First-principles data

We ran r2SCAN shifted to the HSE06 gap on RbVO(SO$_{4}$)$_{2}$ in P2$_{1}$2$_{1}$2$_{1}$ and found that its a-axis refractive index at 589 nm is 1.93, its refractive index along the b axis at 589 nm is 1.79 and its refractive index n in the crystallographic c direction at λ = 589 nm is 1.84.
We ran r2SCAN on Zr$_{6}$NiAs$_{2}$ in P$\bar{6}$2m and found that its C11 is 222 GPa, its C12 is 85.5 GPa, its C13 is 89.6 GPa, its C33 is 197 GPa and its C44 is 83.4 GPa.
We ran PET-OMAD-S (machine-learned potential) on Hf$_{2}$TaC$_{3}$ in I4/mmm and found that its lowest zone-centre optic mode frequency (negative when imaginary) is 128.2 1/cm.
We ran r2SCAN on NiMn$_{2}$S$_{4}$ in Fd$\bar{3}$m and found that its logarithmic volume derivative of the magnetic moment is 1.12 and its modulus of hydrostatic compression is 76.9 GPa.
When a-Al$_{0.61}$Mg$_{0.17}$B$_{0.14}$Ti$_{0.08}$O$_{1.455}$ is calculated with r2SCAN+rVV10 (remark: a learned potential made the glass; this method failed its lab check; its conductivities tend to be low), the vibrational thermal conductivity at 100 K in the Allen–Feldman model is 0.527 W/mK, the vibrational thermal conductivity at 150 K in the Allen–Feldman model is 0.812 W/mK, the vibrational thermal conductivity at 200 K in the Allen–Feldman model is 1.02 W/mK, the vibrational thermal conductivity at 250 K in the Allen–Feldman model is 1.18 W/mK, the vibrational thermal conductivity at 400 K in the Allen–Feldman model is 1.43 W/mK and the vibrational thermal conductivity at 500 K in the Allen–Feldman model is 1.51 W/mK.
When Hf$_{4}$Co$_{3}$Al$_{16}$ in P4/mmm is calculated with r2SCAN, the mean imaginary part of the interband dielectric function from 800 to 2500 nm is 38.
When a H$_{i}$ center in SrIn$_{2}$S$_{4}$ in Fddd (at the chemical potential limit most favorable to the defect) is calculated with r2SCAN+rVV10 with HSE06 band edges, the energy of defect formation with the Fermi level at the gap centre is 1.23 eV.
We ran r2SCAN on LaPdAg$_{2}$ in Cmcm and found that its energy of the highest-frequency phonon mode is 20 meV.
We ran PET-OMat-S (machine-learned potential) on CuCr$_{2}$S$_{4}$ in C2/m (remark: not the ground state) and found that its formation enthalpy is -0.55 eV atom⁻¹.
When Sn$_{Si}$-N$_{i}$ in Si-I is calculated with HSE06, the (0/+) charge transition level above the VBM is 0.62 eV, the (0/+) charge transition level below the CBM is 0.52 eV, the (-/0) charge transition level above the VBM is 1.05 eV and the (-/0) charge transition level below the CBM is 0.09 eV.
We ran r2SCAN on Ba3SrSn4O12 in Pmmm and found that its shear modulus G is 99.5 GPa, its E is 247 GPa, its transverse contraction ratio is 0.24, its calculated density is 6.96 g/cc, its modulus of hydrostatic compression is 161 GPa and its universal anisotropy is 0.00.
We ran derived from the RPA on the volume (on r2SCAN's orbitals) on ZnWN2 in R3m and found that its ρ$_{RPA}$ is 10.95 g/cc.